Simulation summary

GFN1-xTB (tight binding) gives ordered Al0.5In0.5P (space group No. 115) a volume of the conventional unit cell of 95.00 Å³ and a number of atoms in the cell of 4.

HSE predicts that AlGaSe3 (space group Pmm2) has a volume of the unit cell of 255.6 Å³ and a number of atoms in the cell of 10.

r2SCAN+rVV10 gives CuScS2 (copper scandium sulfide) (space group No. 164) a cell volume V (Z = 2) of 147.2 Å³.

r²SCAN predicts that the Ti-Co-Ag-In compound Ti4Co2AgIn4 (space group No. 10) has a unit cell volume (11 atoms) of 193.6 Å³.